* Zn2Si2AsP3 (C2): DFT (r2SCAN) specific heat at constant volume at 298 K 0.478 J g⁻¹ K⁻¹
* AuTa2F12 (P-1): r2SCAN+rVV10 specific heat at constant volume at 298 K 0.391 J g⁻¹ K⁻¹